First-principles data

Q: What does DFT (PBE) give for a Nb substitutional on W in TaWMo (space group #107) (11.1% Nb doping)?
A: The density of electronic states g(E) within roughly 0.4 eV on either side of the Fermi level is 0.483 states/eV per atom.

Q: What does DFT (PBEsol) give for B2 TiRu (space group Pm-3m) (at 3 GPa)?
A: The density of electronic states g(E) within roughly 0.2 eV on either side of the Fermi level is 0.268 states/eV per atom, the mean carrier speed at the Fermi energy is 6.771 10⁵ m/s, the Hill shear modulus is 122.1 GPa, the polycrystalline Young's modulus (Hill) is 314.5 GPa, the second-order elastic constant C11 is 470.2 GPa and the second-order elastic constant C12 is 136.3 GPa.

Task: estimate the DD-r2SCANH with spin-orbit coupling result for ZnPt(CN)4 (space group P-42m).
Answer: computed band gap Eg 4.55 eV

Q: What does r2SCAN+U give for LiLaO2 (space group R-3m)?
A: The lithium-7 quadrupolar coupling is 0.723 MHz.

Task: estimate the DFT (r2SCAN) result for Cs4Fe4O7F2 (space group P321).
Answer: D_calc 4.14 g/cc, formation energy with respect to competing phases 16 meV/atom and cohesive energy (E_coh) 4.52 eV per atom

Q: What does DFT (r2SCAN) give for AgCu3S2 (space group #4)?
A: The magnetization M is 0.00 μB/atom.

Q: What does VASP (PBE+U) give for C in Al24Ga12N36?
A: The trap energy measured from the top of the valence band is 1.521 eV, the log10 of the hole-capture rate coefficient is -9.58 cm³/s, the DLTS signal peak temperature Tp is 766 K and the radiative capture coefficient Cn is 0.500 10⁻¹³ cm³/s.

Task: estimate the r2SCAN+rVV10 result for ZnIn2S4 (space group R3m).
Answer: splitting between the top two valence bands at the VBM 0.00 eV, smallest vertical gap to the next band up among states near the conduction band edge 0.39 eV, minimum splitting between the top two valence bands near the VBM 0.00 eV, larger of the average electron and hole effective masses 0.81 m0 and electron–hole directional contrast 11.6